Computed values

- YScNi2 (space group P4/mmm): r2SCAN meta-GGA mean Bader charge on yttrium atoms 1.47 e, mean Bader charge on scandium atoms 1.48 e, mean Bader charge on nickel atoms -1.48 e
- Pt2Pd9Sb (space group P4/mmm): r2SCAN meta-GGA mean Bader charge on palladium atoms -0.02 e, mean Bader charge on platinum atoms -0.25 e, mean Bader charge on antimony atoms 0.71 e
- C4H6N4 (space group C2/c): r²SCAN+rVV10 mean Bader charge on carbon atoms 0.52 e, mean Bader charge on hydrogen atoms 0.34 e, mean Bader charge on nitrogen atoms -1.02 e
- Rh3Zr2Sc (space group P4/mmm): r2SCAN meta-GGA mean Bader charge on scandium atoms 1.58 e, mean Bader charge on zirconium atoms 1.58 e, mean Bader charge on rhodium atoms -1.58 e